Task: estimate the r2SCAN result for Al₃FeY₁₀ in P6₃/mmc.
Answer: NN Y–Fe separation 2.76 Å and NN Y–Al separation 3.05 Å

Task: estimate the r2SCAN result for AuAsOSe in P21.
Answer: NN As–O separation 1.79 Å and NN Au–Se separation 2.41 Å

Task: estimate the r2SCAN result for TiNiAl5 in P4/mmm.
Answer: NN Ni–Al separation 2.42 Å, Al–Al nearest-neighbor distance 2.65 Å and NN Ti–Al separation 2.79 Å

Task: estimate the r2SCAN result for rutile-type ZrO₂.
Answer: NN Zr–O separation 2.10 Å